Simulation summary

K8As2Se in Immm by r²SCAN+SOC → valence spin splitting 0.00 meV, valence spin splitting coefficient α 0.00 eV Å, conduction spin splitting 0.00 meV, conduction spin splitting coefficient α 0.00 eV Å
NiS2 in R-3m by r²SCAN+SOC → valence spin splitting 0.00 meV, valence spin splitting coefficient α 0.00 eV Å, conduction spin splitting 0.00 meV, conduction spin splitting coefficient α 0.00 eV Å